First-principles data

Calculations on BaCdO2 [Pnma] with r2SCANh yield a ΔEf of -2.05 eV per atom. Calculations on Au1 Cs2 F8 I1 [Immm, #71] with r2SCAN yield a ΔEf of -2.02 eV per atom. Calculations on magnesium polonide [P63mc, #186] with HSE06 yield a ΔEf of -0.79 eV per atom. With r2SCAN+rVV10, we obtain for pharmacolite (CaHAsO4·2H2O) a ΔEf of -1.60 eV per atom.